Computed values

Compound & Symmetry & Method & Result \\
\hline
MnCl$_2$ & Cmc2$_1$ & rVV10 & volume of the conventional unit cell (Z = 4) 271.4 Å³ \\
CrIr$_4$ & I4/m & DFT (PBEsol) & volume of the conventional unit cell 135.4 Å³; number of formula units Z 2 \\